Calculated properties

r²SCAN run on Hf3Al3C (space group Fd-3m) finished: theoretical VBM–CBM gap = 0.0 eV